{"formula": "Pt2TiO6", "sg": "P2/m", "xc": "DFT-HSE06", "magnetic moment [μB per formula unit]": 0.00}
{"formula": "PbCr2O4", "sg": "Fd-3m", "xc": "DFT-PBE", "total spin moment [μB/formula unit]": 6.00}
{"formula": "Zn5CN2", "sg": "P1", "xc": "r2SCAN+rVV10", "total magnetic moment [μB per formula unit]": 0.00}
{"formula": "Cr3PO7", "sg": "R3m", "xc": "AM05", "remark": "another spin order may be lower", "magnetic moment per formula unit [μB]": 9.00}
{"formula": "SmNi2Sb2", "sg": "P4/nmm", "xc": "HSE12s", "remark": "not the ground state", "magnetic moment [μB per formula unit]": 6.49}
{"formula": "Zn2(CO3)S", "sg": "Pna21", "xc": "r2SCAN+rVV10", "magnetic moment [μB per formula unit]": 0.00}
{"formula": "Ca2MgTl3", "sg": "P4/mmm", "xc": "DFT-PBEsol", "net moment m per formula unit [Bohr magnetons]": 0.00}
{"formula": "LuAgSe2", "sg": "I41md", "xc": "r2SCAN+rVV10", "magnetic moment per formula unit [μB]": 0.00}
{"formula": "MoPd2", "sg": "P2/m", "xc": "DFT-r2SCAN", "total spin moment [μB/formula unit]": 0.00}
{"formula": "Mn4GaAlN2", "sg": "P-6m2", "xc": "DFT-r2SCAN", "remark": "another spin order may be lower", "magnetic moment per formula unit [μB]": 11.94}
{"formula": "CuAl2-type FeSn2", "xc": "DFT-PBEsol", "net magnetic moment [μB/formula unit]": 0.00}
{"formula": "P2O5", "sg": "C2/c", "xc": "DFT-r2SCAN", "magnetic moment [μB/formula unit]": 0.00}